Calculated properties

r²SCAN + SOC predicts that electrons in BaSiF6 [R-3m] has a (PF/τ)_max (300 K) of 3.0 ×10¹⁰ W/(m K² s), a (PF/τ)_max (600 K) of 8.1 ×10¹⁰ W/(m K² s) and a (PF/τ)_max (900 K) of 14 ×10¹⁰ W/(m K² s).